Calculated properties

Formula	Symmetry	Case	Theory	Remark	Result	experiment
LaRuGa	C2/m	-	r2SCAN	-	EFG tensor eigenvalue Vzz for La 21.5 ×10²¹ V/m²; EFG asymmetry (La) 0.06; La NQCC (absolute value) 107 MHz; highest La NQR frequency 22.9 MHz; EFG tensor eigenvalue Vzz for Ru 17.7 ×10²¹ V/m²; EFG asymmetry (Ru) 0.56	-
layered perovskite Ca3Ti2O7	-	Ca self-interstitial, in the growth limit that most favours this defect	r2SCAN with HSE06 band edges	further charges may be stable	energy of formation for net charge +2 with the electron chemical potential at the VBM -4.44 eV	-
PdCoO2(01-15) on a CaTe(100) substrate	-	-	r2SCAN+rVV10	this method failed a lab check: work of separation	work of separation 1.43 J m⁻²	-
ScMn6Si6	P6/mmm	-	r2SCAN	-	ρ 5.35 g/cc; energy above the lowest-energy combination of other phases 2 meV per atom; E_coh 4.38 eV atom⁻¹; density of states at the Fermi level 0.21 per eV per atom	-
ReSbOF9	P21/c	-	r2SCAN+rVV10	-	mean Bader atomic volume of rhenium 9.8 Å^3; mean Bader atomic volume of antimony 8.4 Å^3; mean Bader atomic volume of oxygen 14.4 Å^3; mean Bader atomic volume of fluorine 14.0 Å^3	-
NaB3O5	P21/c	-	HSEsol	-	ΔHf -2.54 eV atom⁻¹	formation enthalpy -2.6476 eV/atom (monoclinic, 298 K)
SrCaF4	R-3m	-	r2SCAN	-	ΔE_hull 15 meV per atom; E_coh 5.46 eV atom⁻¹; ρ 3.81 g/cc	-
RbAmSe2	R-3m	-	r2SCAN+rVV10	-	ratio of bulk modulus to shear modulus 1.76; speed of sound (longitudinal) 3.19 km s⁻¹; transverse elastic wave velocity vt 1.81 km s⁻¹; Debye-averaged speed of sound 2.01 km s⁻¹; Debye characteristic temperature 190 K; minimum phonon thermal conductivity 0.38 W/(m K)	-
Ta2NbWSe8	Pmm2	-	r2SCAN+rVV10	-	a-axis lattice constant 3.419 angstrom; length of lattice vector b 13.01 angstrom; unit cell dimension c 5.943 angstrom; ρ 7.979 g/cc; mean nearest-neighbour (NN) spacing 2.569 angstrom	-
Co2CuGa3	P4/mmm	-	r2SCAN	-	Drude plasma frequency 4.55 eV; vF,rms 5.61 ×10⁵ m/s; product of resistivity and mean free path 13.6 ×10⁻¹⁶ Ω m²; minimum plasma frequency 3.58 eV; largest principal plasma frequency 4.96 eV; resistivity scaling figure of merit ρλ for the best axis 11.3 ×10⁻¹⁶ Ω m²	-
magnesium chromite	Fd-3m	-	r2SCAN+U	-	net magnetization 0.00 μB/atom	-
CaV2(P2O7)2	P-1	-	r2SCAN+U	-	band gap pressure coefficient -14.7 meV/GPa; calculated hydrostatic deformation potential of the gap (dE_g/dlnV) 1.07 eV; calculated volume deformation potential of the minimum direct band gap 1.23 eV; fractional change in magnetic moment per fractional change in volume 0.07; bulk modulus (K) 72.9 GPa	-
FeV(PO4)2F2	P-1	-	r2SCAN+U	-	mean atomic spin moment of iron including its induced spin density 5 μB	-
Ba3MgRhO6	R-3c	-	HSE06	-	optical permittivity ε_opt 4.56; optical refractive index 2.13; birefringence Δn 0.064; reflectance R (hν < Eg) 0.131; electronic polarizability αe 21.7 Å³ per formula unit	-
YScN2	C2/m	O incorporated on the N sublattice (next to 5 Sc and 1 Y), substitution level 1/16	HSE06	-	calculated width of the largest electronic gap close to EF 1.049 eV; calculated energy of the lowest unoccupied state relative to the highest occupied state 0.000 eV	-
C14H11NO4	C2/c	-	r2SCAN+rVV10 shifted to the HSE06 gap	-	long-wavelength refractive index 1.87; optical permittivity ε_opt 3.49; refractive index at a wavelength of 589 nm 1.98; optical anisotropy Δn in the long-wavelength limit 0.529; birefringence (λ = 589 nm) 0.686; Abbe number Vd 7.8	-